When Y4Zn3In (R-3m) is calculated with SevenNet-l3i5 (machine-learned potential), the volume of the conventional unit cell (hexagonal axes) is 577.1 Å³ and the number of formula units Z is 3.

When inverse perovskite InNSm3 is calculated with r²SCAN, the volume of the conventional unit cell is 120.2 Å³, the number of formula units Z is 1 and the volume per atom is 24.05 Å³.